compound; space group; system; functional; softest optical mode frequency at q = 0 (negative if unstable) [cm^-1]
Al₂InNAs₂; Cm; 8 GPa; PBEsol; 49.34